DFT results

MnNb4O12 in P1 by r2SCAN+U => m_e* at 28° from [1−1−1] 3.1 m₀, m_e* at 11° from [01−1] 5.3 m₀, m_e* at 10° from [111] 12 m₀
Fr4PoSe in P4/mmm by r2SCAN+rVV10 => electron effective mass in the ab plane 0.27 m₀, electron effective mass along c 0.26 m₀
Rb3TeS2 in P-62m by r2SCAN+rVV10 => electron effective mass along c 0.071 m₀
Ba2YGaO5 in P2_1/c by r2SCAN => electron effective mass m_e* at 7° from a 0.40 m₀, electron effective mass along b 0.60 m₀, electron effective mass at 7° from the normal to the ab plane 0.65 m₀
Sr3Rh2O6 in R-3c by r2SCAN => electron effective mass in the ab plane 7.1 m₀, electron effective mass along c 1.1 m₀
C8H10N4O4 in P-1 by r2SCAN+rVV10 => m_e* at 23° from [011] 2.4 m₀, electron effective mass at 12° from the b axis 8.0 m₀, effective electron mass at 11° to the a* axis 21 m₀
BaUO4 in Pbcm by r2SCAN => electron effective mass along c 15 m₀
InV2O6 in C2 by r2SCAN+U => effective electron mass at 17° to the a* axis 1.3 m₀, electron effective mass along b 2.0 m₀, effective electron mass at 17° to the c direction 3.1 m₀
CaLaMnSnO6 in P1 by r2SCAN+U => electron effective mass at 17° from the b axis 1.7 m₀, m_e* at 17° from [1−1−1] 1.9 m₀, electron effective mass m_e* at 25° from a 2.1 m₀
CeMgPa2O8 in I-4m2 by r2SCAN => electron effective mass in the ab plane 15 m₀, electron effective mass along c 35 m₀
C26H29HgNO3 in P1 by r2SCAN+rVV10 => electron effective mass m_e* at 6° from a 1.1 m₀, m_e* at 9° from [01−1] 2.5 m₀, m_e* at 9° from [011] 6.5 m₀
K3Y(PO4)2 in P-3m1 by r2SCAN => electron effective mass in the ab plane 0.52 m₀, electron effective mass along c 0.50 m₀
Ba3Sr2Si2N6 in C2/c by r2SCAN => m_e* at 8° from [10−1] 0.50 m₀, m_e* at 8° from [101] 0.55 m₀, electron effective mass along b 0.67 m₀
CaGeBr4 in C2 by r2SCAN+rVV10 => electron effective mass along b 0.29 m₀, m_e* at 16° from [10−1] 0.84 m₀, m_e* at 25° from [101] 2.0 m₀
Sr2NH in R-3m by r2SCAN => electron effective mass in the ab plane 0.68 m₀, electron effective mass along c 0.83 m₀
CaZn2WN4 in Pmn2_1 by r2SCAN => electron mass parallel to the a-axis 0.63 m₀, electron effective mass along b 1.0 m₀, electron effective mass along c 1.1 m₀
Mg2TaMoO6 in R3 by r2SCAN+U => electron effective mass in the ab plane 5.7 m₀, electron effective mass along c 3.4 m₀
GdAcV2O8 in I-4m2 by r2SCAN => electron effective mass in the ab plane 1.4 m₀, electron effective mass along c 1.1 m₀
Mg4Te3S in Pmn21 by r2SCAN+rVV10 => electron effective mass along c 0.22 m₀, electron mass parallel to the a-axis 0.23 m₀, electron effective mass along b 0.24 m₀
Rb3Cd2Br3Cl4 in Immm by r2SCAN+rVV10 => electron effective mass along b 0.29 m₀, electron mass parallel to the a-axis 0.35 m₀, electron effective mass along c 2.4 m₀
CrCl3·6H2O in R-3c by r2SCAN+U+rVV10 => electron effective mass in the ab plane 23 m₀, electron effective mass along c 14 m₀
Ca3CuIrO6 in C2/c by r2SCAN => effective electron mass at 44° to the c direction 14 m₀, electron effective mass along b 21 m₀, effective electron mass at 44° to the a* axis 36 m₀
Ba4Cu2Sc2O9 in Fmmm by r2SCAN => electron effective mass along c 5.2 m₀, electron effective mass along b 5.8 m₀
NaMgCrCl6 in P-31c by r2SCAN+U => electron effective mass in the ab plane 19 m₀, electron effective mass along c 27 m₀